Simulation summary

Rb4Pt3S5 in #69, temperature: 600 by DFT (r2SCAN) => largest principal value of the r2SCAN BTE lattice thermal conductivity tensor at 600 K 1.01 W m-1 K-1, mean κ_lat at 600 K with no phonon–isotope scattering (r2SCAN phonon BTE) 0.62 W m-1 K-1, relative weight of four-phonon processes in the scattering of heat-conducting phonons at 600 K (r2SCAN Boltzmann transport) 20.8 %, phonon mean free path at which the normalized cumulative κL reaches 0.5 (BTE with r2SCAN, T = 600 K) 4.8 nm, κph,a (600 K, r2SCAN BTE) 0.51 W m-1 K-1, lattice thermal cond. κ_latt ∥ b (T = 600 K, r2SCAN, Boltzmann eq.) 1.01 W m-1 K-1